{"compound": "Ba2MgF6", "space_group": "I4/mmm", "method": "r²SCAN+rVV10", "lowest optical phonon frequency [cm⁻¹]": 84, "top of the phonon spectrum at Γ with the LO–TO correction applied [cm⁻¹]": 601, "total width Δω of the hyperbolic spectral ranges [cm⁻¹]": 261}
{"compound": "Rb5K7Se6", "space_group": "Amm2", "method": "r²SCAN+rVV10", "lowest optical phonon frequency [cm⁻¹]": 18, "top of the phonon spectrum at Γ with the LO–TO correction applied [cm⁻¹]": 171, "frequency of K vibrating in phase with its periodic images [cm⁻¹]": 95}